Calculated properties

compound	theory	interface energy [J/m^2]
Dy on AlGaSb2(001)	r²SCAN	-2.56
LaSi on Si(001), with segregated Ga	r²SCAN	0.48